crystal	space group	functional	Frohlich constant for electrons	electron-polaron binding energy E_b [meV]	electron-polaron mass m_pol [m_0]	hole–LO-phonon Fröhlich coupling α_h	mean polar LO phonon energy [meV]
WBa4N4Cl2	No. 11	r²SCAN+rVV10 and r²SCAN	3.02	100	1.3	7.29	32